First-principles data

δ-WN (P-6m2); SevenNet-l3i5 (machine-learned potential); volume of the unit cell (2 atoms) 20.79 Å³
ZnBe4Te5 (I-4m2); HSE06; volume of the unit cell (Z = 2) 472.6 Å³
Zn<sub>3</sub>S<sub>2</sub>Te (I-4m2); LDA; volume of the unit cell (12 atoms) 260.2 Å³; volume per atom 21.68 Å³
W<sub>2</sub>CoPtNi<sub>2</sub> (P4mm); HSE06 (remark: doubtful); volume of the unit cell 79.79 Å³; number of formula units Z 1
Sc<sub>4</sub>TaN<sub>5</sub> (Immm); MACE-MPA-0 (machine-learned potential); volume of the unit cell (Z = 2) 222.8 Å³
Mg6TiO8 (Fm-3m); PBEsol; volume of the unit cell 600.4 Å³; number of atoms in the cell 60
KNa<sub>3</sub>C<sub>4</sub>N<sub>4</sub> (Fmm2); PBEsol; volume of the unit cell (48 atoms) 827.9 Å³; volume per atom 17.25 Å³
IrRu (C2/m); r2SCAN; volume of the unit cell 110.8 Å³; number of atoms in the cell 8
CrCoB (Fmmm); PBEsol; volume of the unit cell 209.4 Å³; number of atoms in the cell 24
HfScB<sub>4</sub> (Pmmm); PET-OMAD-S (machine-learned potential); volume of the unit cell (Z = 1) 58.60 Å³; volume per atom 9.767 Å³
CoNiSi<sub>4</sub> (R-3m); r2SCAN; volume of the unit cell (hexagonal axes, Z = 3) 227.4 Å³; volume per atom 12.63 Å³
Rb<sub>2</sub>LiPtF<sub>5</sub> (P4/mmm); r2SCAN+rVV10; volume of the unit cell 136.4 Å³; number of atoms in the cell 9